Computed values

Crystal, Symmetry, Theory, Long-wavelength limit of the optical refractive index n∞, Electronic dielectric constant, 589 nm refractive index, Optical anisotropy Δn in the long-wavelength limit, Birefringence at 589 nm, Abbe number (νd)
C8H12CuN6O8, "P21/c, no. 14", r2SCAN+rVV10 shifted to the HSE06 gap, 1.68, 2.81, 1.70, 0.185, 0.196, 41